DFT results

Sc2CoNi (#38)
functional: r2SCAN
resistivity times mean free path along worst axis: 40.1 ×10⁻¹⁶ Ω m²

PtCu2Al (I-4m2), (100) surface, 7.5 Å film
functional: EAM (force field)
surface energy: 1.83 J/m²

2H-WS2, H_i–Ta_W
functional: HSE06
net spin moment (charge 0): 0 μB

SrBiO3 (P21/c), O 1s core level
functional: HSE06
binding energy from the valence band top: 527.37 eV